Calculated properties

At the r2SCAN+rVV10 level, Ca₃SnSe₄ [No. 123] shows a unit cell volume (Z = 1) of 209.4 Å³.
According to PET-OMAD-S (machine-learned potential), MgRh₄Ga₃ [No. 65] has a unit cell volume of 217.2 Å³ and a number of formula units Z of 2.
At the PET-OMat-S (machine-learned potential) level, NiAs-type CrAs shows a cell volume V of 65.90 Å³ and a number of atoms in the cell of 4.
At the PBEsol level, Hf2ZrTi5N4 [Amm2] shows a unit-cell volume of 318.3 Å³, a number of formula units Z of 2 and a volume per atom of 13.26 Å³.